DFT results

We ran r²SCAN on cubic RuScSr₂O₆ in No. 225 and found that its ΔE<sub>hull</sub> is 8 meV/atom, its cohesive energy of the solid is 5.86 eV atom⁻¹ and its crystallographic density D<sub>x</sub> is 5.45 g/cc.